Simulation summary

Within OFR2, Si3Ge2Sn (space group I-4m2, tetragonal) is found to have a unit cell volume (12 atoms) of 273.7 Å³.

Within r²SCAN, Ge3SbTe2 (space group P3m1) is found to have a volume of the unit cell (Z = 1) of 164.9 Å³.

monoclinic niobium(IV) telluride was studied in rev-vdW-DF2, where its volume of the unit cell (18 atoms) equals 472.0 Å³.

Sr8Bi3SbO2 (space group Amm2, orthorhombic) was studied in GGA-PBEsol, where its volume of the conventional unit cell equals 860.0 Å³ and its number of formula units Z equals 2.